formula & space group & case & theory & conduction-band DOS effective mass from HSE06 [mₑ] \\
\hline
AgCuZnGeTe4 & I-4, No. 82 & carriers: electrons & HSE06 with spin-orbit coupling where it matters, at 300 K & 0.45 \\